DFT results

When trigonal Ti$_{3}$SeO$_{5}$ (space group P31m, trigonal) is calculated with SevenNet-0+D3(BJ) (machine-learned potential), the unit-cell volume (Z = 1) is 135.8 Å³ and the volume per atom is 15.09 Å³.
We ran r²SCAN on trigonal In$_{4}$Cs$_{2}$O$_{7}$ (space group P$\bar{3}$1m, trigonal) and found that its unit-cell volume is 212.3 Å³, its number of atoms in the cell is 13 and its volume per atom is 16.33 Å³.
We ran r²SCAN on ZrPt7 (space group I4/mmm) and found that its unit-cell volume (Z = 2) is 253.1 Å³.
When CsCl-type CsI (space group Pm-3m) is calculated with PET-OMAD-S (machine-learned potential), the unit-cell volume (2 atoms) is 91.25 Å³ and the volume per atom is 45.62 Å³.
When orthorhombic SiO$_{2}$ (space group Pna2$_{1}$, orthorhombic) is calculated with r²SCAN, the unit-cell volume is 176.4 Å³ and the number of atoms in the cell is 12.
When orthorhombic Sn$_{3}$PbSe$_{4}$ (space group Cmmm, orthorhombic) is calculated with PBEsol, the unit-cell volume is 428.5 Å³, the number of formula units Z is 2 and the volume per atom is 26.78 Å³.
When rhombohedral ordered Sr$_{0.5}$Ca$_{0.5}$S (space group R$\bar{3}$m, rhombohedral) is calculated with PET-MAD-S 1.6 (machine-learned potential), the unit-cell volume (hexagonal axes, 12 atoms) is 304.7 Å³.
We ran r2SCANh on monoclinic LuTm$_{7}$Pb$_{16}$Sb$_{8}$O$_{48}$ (space group C2, monoclinic) and found that its unit-cell volume (160 atoms) is 2246 Å³.
When cubic Sn$_{2}$K$_{2}$O$_{3}$ is calculated with PBE, the unit-cell volume (Z = 4) is 617.4 Å³ and the volume per atom is 22.05 Å³.
When LuYO2Te (space group P-3m1) is calculated with r²SCAN, the unit-cell volume (10 atoms) is 184.3 Å³.
When rhombohedral TcIrMg$_{2}$O$_{6}$ (space group R3, rhombohedral) is calculated with r²SCAN, the unit-cell volume (hexagonal axes, 30 atoms) is 312.9 Å³ and the volume per atom is 10.43 Å³.
We ran PET-OMat-S+D3(BJ) (machine-learned potential) on W3MoS4Se4 (space group P3m1) and found that its unit-cell volume is 224.4 Å³ and its number of atoms in the cell is 12.
When orthorhombic HfSi$_{2}$C$_{2}$Sn (space group Imm2, orthorhombic) is calculated with PBEsol, the unit-cell volume (12 atoms) is 175.9 Å³.
When rhombohedral ordered AlAs$_{0.5}$Sb$_{0.5}$ (space group R3m, rhombohedral) is calculated with LDA, the unit-cell volume (hexagonal axes, 12 atoms) is 303.5 Å³ and the volume per atom is 25.29 Å³.
When GaAlNAs (space group P-6m2) is calculated with PBE, the unit-cell volume (Z = 1) is 68.75 Å³.
When orthorhombic SO$_{2}$Cl$_{2}$ (space group Fdd2, orthorhombic) is calculated with r2SCAN+D4, the unit-cell volume (40 atoms) is 853.2 Å³ and the volume per atom is 21.33 Å³.
When monoclinic La(OH)$_{3}$·H$_{2}$O (space group Pm, monoclinic) is calculated with r2SCAN+D4, the unit-cell volume (Z = 2) is 182.6 Å³ and the volume per atom is 9.130 Å³.
When cubic Zr$_{3}$Mg (space group Pm$\bar{3}$m, cubic) is calculated with HSE06, the unit-cell volume is 89.59 Å³ and the number of formula units Z is 1.
When tetragonal YLaMg (space group I4mm, tetragonal) is calculated with HSE06, the unit-cell volume (6 atoms) is 192.2 Å³ and the volume per atom is 32.04 Å³.
When orthorhombic Sn$_{3}$Al$_{4}$La$_{2}$Si (space group Amm2, orthorhombic) is calculated with mBEEF, the unit-cell volume is 466.0 Å³, the number of formula units Z is 2 and the volume per atom is 23.30 Å³.
When orthorhombic AuPSn$_{2}$O$_{6}$ (space group Pmm2, orthorhombic) is calculated with PBE (remark: doubtful), the unit-cell volume is 140.3 Å³, the number of atoms in the cell is 10 and the volume per atom is 14.03 Å³.
We ran r²SCAN on tetragonal MgLi$_{5}$Si$_{2}$ (space group P$\bar{4}$m2, tetragonal) and found that its unit-cell volume (8 atoms) is 122.6 Å³.
We ran PBEsol on CsCl-type VMn and found that its unit-cell volume is 22.84 Å³ and its number of atoms in the cell is 2.
We ran r²SCAN on Y3Mg2AgAu2In (space group Amm2) and found that its unit-cell volume (18 atoms) is 410.9 Å³ and its volume per atom is 22.83 Å³.